When NiRu2 (Cmcm, no. 63) is calculated with DFT (r2SCAN), the cell volume V is 150.1 Å³ and the number of atoms in the cell is 12.